First-principles data

DFT-PBE gives MnNiC2O6 [R-3, rhombohedral] a conventional cell volume (hexagonal axes) of 295.5 Å³ and a number of formula units Z of 3.

rev-vdW-DF2 gives SnGeO2 [Pmc21] a conventional cell volume (8 atoms) of 139.6 Å³ and a volume per atom of 17.45 Å³.

DFT-PBE gives LaOs4B4 (lanthanum osmium boride) [P4_2/n, tetragonal] a conventional cell volume (18 atoms) of 235.1 Å³.

DFT (LDA) predicts that Mg3Zn3GeS8 [C2/m, monoclinic] has a conventional cell volume (Z = 2) of 517.0 Å³.

r2SCAN+rVV10 gives Ag2CuSbO4 [P2/c, monoclinic] a conventional cell volume of 213.9 Å³, a number of formula units Z of 2 and a volume per atom of 13.37 Å³.

DFT-PBEsol predicts that Cu2Fe2Te3S [C2] (remark: not the ground state) has a conventional cell volume of 338.1 Å³ and a number of formula units Z of 2.

DFT (LDA) gives Ag2B2S3Se [C2, monoclinic] a conventional cell volume of 255.9 Å³ and a number of formula units Z of 2.

r2SCAN+rVV10 predicts that ZrCuGe2 (zirconium copper germanide) [P4/nmm, tetragonal] has a conventional cell volume (8 atoms) of 130.6 Å³.

r2SCAN+rVV10 predicts that CuMgGaTe3 (copper magnesium gallium telluride) [C222_1, orthorhombic] has a conventional cell volume (Z = 4) of 694.8 Å³ and a volume per atom of 28.95 Å³.

DFT-r2SCAN predicts that La4NiIr [C2/m] has a conventional cell volume of 386.8 Å³ and a number of formula units Z of 2.

DFT-PBEsol predicts that intermetallic YTaReZn [F-43m, cubic] has a conventional cell volume (16 atoms) of 284.1 Å³.

RPBE predicts that L21 Ni2MnIn has a conventional cell volume (16 atoms) of 230.2 Å³.